DFT-LDA predicts that TiSn$_{2}$S$_{5}$Se in P3m1 has a volume of the conventional unit cell of 189.1 Å³ and a number of atoms in the cell of 9.

PW91 gives Nb$_{2}$TiN$_{3}$ in P2/m a volume of the conventional unit cell (12 atoms) of 126.2 Å³ and a volume per atom of 10.52 Å³.

HSEsol predicts that IrNiSi$_{2}$ in Pmm2 has a volume of the conventional unit cell of 48.60 Å³ and a number of formula units Z of 1.

r2SCAN meta-GGA predicts that ScIn$_{2}$GaO$_{6}$ in P-6m2 has a volume of the conventional unit cell (Z = 1) of 121.6 Å³.